Calculated properties

When PtMoS<sub>4</sub> (C2/m) is calculated with r2SCAN+rVV10, the mean S-site bond distance (CN = 3) is 2.412 angstrom.